At the r²SCAN level, orthorhombic NiZr3O (Cmcm) shows a Zr 4d PDOS at E_F (states/eV/Zr atom) of 0.75, a Ni 3d PDOS at E_F (states/eV/Ni atom) of 0.48 and an O 2p PDOS at E_F (states/eV/O atom) of 0.042.